## TlTh2H4 (I4/mcm, #140)
r2SCAN results
unit cell volume: 399.0 Å³
number of atoms in the cell: 28
volume per atom: 14.25 Å³

## AgTa3Si (Cm, #8)
r2SCAN results
unit cell volume: 2702 Å³
number of atoms in the cell: 160

## LiB2 (P6/mmm, #191)
r2SCAN results
unit cell volume: 26.49 Å³
number of formula units Z: 1

## WPt2SSe5 (P3m1)
LDA results
unit cell volume (9 atoms): 176.4 Å³
volume per atom: 19.60 Å³

## Pd3Cl8 (C2/m, #12)
r²SCAN+rVV10 results
unit cell volume: 527.1 Å³
number of formula units Z: 2

## NiCrF4 (Cmmm, #65)
PET-OMat-S (machine-learned potential) results
remark: not the ground state
unit cell volume: 149.0 Å³
number of atoms in the cell: 12

## GaCd2AgO4 (Aem2, #39)
r2SCAN results
unit cell volume: 480.7 Å³
number of atoms in the cell: 32
volume per atom: 15.02 Å³

## cubic perovskite PTO
LDA results
unit cell volume (5 atoms): 58.69 Å³
volume per atom: 11.74 Å³

## Ni2V2O7 (C2/c)
HSEsol results
remark: not the ground state
unit cell volume: 565.6 Å³
number of atoms in the cell: 44

## rock-salt ScN (Fm-3m)
vdW-DF-cx results
unit cell volume (Z = 4): 90.17 Å³

## P2Se (P21/m)
rev-vdW-DF2 results
unit cell volume (6 atoms): 127.5 Å³

## Fe2Ca11O14 (P-3m1, #164)
r²SCAN+U results
unit cell volume (Z = 1): 362.9 Å³

## alpha-gallium(III) oxide (R-3c, #167)
LDA results
unit cell volume (hexagonal axes, 30 atoms): 290.8 Å³
volume per atom: 9.694 Å³

## ZnNbHf2 (P4/mmm, #123)
HISS results
remark: doubtful: it relaxed to a cell whose proportions differ from the given one's by over 8%
unit cell volume: 78.05 Å³
number of formula units Z: 1
volume per atom: 19.51 Å³

## NiCoB2 (Amm2, #38)
PBEsol results
unit cell volume (Z = 2): 61.63 Å³
volume per atom: 7.704 Å³

## Zn4PdRh3 (I4/mmm, #139)
r2SCAN results
unit cell volume: 214.6 Å³
number of atoms in the cell: 16
volume per atom: 13.41 Å³

## NaVCl6 (R-3)
r2SCAN results
remark: doubtful: two programs disagree under PBEsol
unit cell volume (hexagonal axes): 642.4 Å³
number of atoms in the cell: 24

## BaPb4Se5 (Immm)
PET-OMat-S (machine-learned potential) results
unit cell volume: 630.2 Å³
number of atoms in the cell: 20

## NiPtCoFe (Pmmm, #47)
PET-OMat-S (machine-learned potential) results
unit cell volume (Z = 1): 49.57 Å³
volume per atom: 12.39 Å³

## CoPt3GeSi3 (Pm, #6)
MACE-MPA-0 (machine-learned potential) results
unit cell volume: 117.8 Å³
number of formula units Z: 1
volume per atom: 14.72 Å³

## TaCr7 (I4/mmm)
AM05 results
unit cell volume (Z = 2): 190.9 Å³

## BaCaHf2O6 (Pmm2)
PBEsol results
unit cell volume: 139.6 Å³
number of formula units Z: 1
volume per atom: 13.96 Å³

## calcium indium sulfide (R3m, #160)
PET-OMAD-S+D3(BJ) (machine-learned potential) results
unit cell volume (hexagonal axes): 513.5 Å³
number of formula units Z: 3
volume per atom: 24.45 Å³

## aluminum tribromide (P2_1/c, #14)
BEEF-vdW results
unit cell volume: 615.2 Å³
number of atoms in the cell: 16